Calculated properties

Al4C2SeS (#82) was studied in r²SCAN, where its hole mass in the heaviest direction equals 0.99 mₑ, its holes' distance to the next band at their edge equals 0.00 eV, its holes' least distance to the next band, among the states near their edge equals 0.00 eV and its distance from the holes' edge to the other spin's equals 0.00 eV.